According to r2SCAN, Cu$_{3}$Re$_{2}$O$_{9}$ in P2$_{1}$/m (remark: the magnetic order is undecided) has a net magnetization of 0.07 μB per atom.
At the TM level, a neutral As$_\text{Al}$ center (next to 4 P) in GaAl$_{3}$P$_{3}$As in Amm2 (32-atom supercell, elemental reference states) (remark: doubtful: it includes the strain energy of another functional's geometry) shows an energy of formation of 2.67 eV.
At the G0W0 with spin-orbit coupling level, MgInAlS$_{4}$ in Imma shows a computed band gap of 3.09 eV.
According to r2SCAN+rVV10, AgCmTe$_{2}$ in P-42$_{1}$m has a computed fundamental gap including spin–orbit effects of 1.10 eV.
At the HSE06+SOC level, electrons as charge carriers in Ga$_{3}$PTe$_{3}$ in Cm shows a maximum PF/τ at 300 K with a Seebeck coefficient of at least 100 μV/K in magnitude of 6.6 ×10¹⁰ W/(m K² s).
According to r2SCAN+rVV10, Cs2AsH in Cmcm has a hole effective mass along [010] of 1.7 m_0, a hole mass parallel to the c-axis of 2.8 m_0 and an effective hole mass parallel to a of 2.9 m_0.
According to r2SCAN, the (100) surface of AuCuSn3 in P-1 (7.7 Å film) (remark: doubtful: it includes the strain energy of another functional's geometry) has a surface energy γ of 0.48 J/m^2.
At the HSE06+SOC level, holes in YGaI in P-3m1 shows a maximum power factor per unit relaxation time (PF/τ) at 300 K of 0.74 ×10¹⁰ W/(m K² s), a maximum power factor per unit relaxation time (PF/τ) at 600 K of 1.9 ×10¹⁰ W/(m K² s) and a maximum power factor per unit relaxation time (PF/τ) at 900 K of 1.1 ×10¹⁰ W/(m K² s).